We ran r2SCAN meta-GGA on the strontium selenide SrSe3 (space group P-421m, #113) and found that its atomic volume is 26.3 Å3/atom.
We ran B3LYP on cobalt triantimonide skutterudite and found that its TD is 330 K. When it is measured, the Debye temperature is 307 K (skutterudite, 298 K, from elastic constants, 99.5% dense).
When the Ta-Mo compound Ta5Mo2 (space group R-3m, #166) is calculated with GGA-PBEsol, the D(E) averaged from about 0.2 eV below to about 0.2 eV above EF is 0.969 states/eV per atom, the G_VRH is 74.11 GPa, the VRH-averaged elastic modulus E is 200.5 GPa, the elastic constant C11 is 314.8 GPa, the elastic constant C12 is 185.8 GPa and the elastic constant C13 is 168.9 GPa.
When the Y-Rh-Ag compound Y4Rh2Ag (space group R-3m, #166) is calculated with r2SCAN meta-GGA, the maximum ρλ over the transport axes is 15.5 ×10⁻¹⁶ Ω m².
When the lithium barium phosphide LiBaP (space group P63/mmc, #194) is calculated with r²SCAN+rVV10, the electric field gradient Vzz at Li is 0.38 ×10²¹ V/m², the lithium electric field gradient (EFG) asymmetry parameter is 0.00, the Li NQCC (absolute value) is 0.368 MHz, the frequency of the uppermost Li NQR line is 0.184 MHz, the electric field gradient Vzz at Ba is -4.58 ×10²¹ V/m² and the barium electric field gradient (EFG) asymmetry parameter is 0.00.
We ran MS2 on Cu4(SO4)Te (space group P213) and found that its atomic volume is 13.5 Å3/atom.
We ran r2SCAN meta-GGA on SrSc2O4 (space group Pnma) and found that its ΔHf is -3.65 eV atom⁻¹.
We ran SCAN+rVV10 on the francium indium oxide FrInO2 (space group I-42d, #122) (+1% axial strain in the [100] direction) and found that its atomic volume is 21.4 Å3/atom.
When Ga4PAsSb2 (space group I-4) is calculated with r²SCAN+D3(BJ), the reciprocal of the direction-averaged inverse hole effective mass is 0.129 m_0.
We ran r²SCAN+rVV10 on the W(110)/single-layer ZrS2 contact (remark: the sheet didn't stay whole) and found that its unrelaxed work of separation W_sep is 2.71 J m-2, its interlayer distance is 2.00 Å, its work function Φ of the contact is 4.87 eV and its shift of the vacuum level caused by the 2D overlayer is 0.0580 eV.
We ran r2SCAN meta-GGA on the zirconium iron nickel germanide Zr3Fe3NiGe2 (space group P31m, #157) and found that its D(E) averaged from about 0.4 eV below to about 0.4 eV above EF is 0.644 states/eV per atom, its spin polarization around the Fermi energy is -27.58 % and its maximum local spin moment is 2.865 Bohr magnetons.
When the neodymium antimonide Nd5Sb3 (space group P63/mcm, #193) is calculated with r2SCAN meta-GGA, the electrical resistivity at 300 K is 71.0 micro-ohm cm.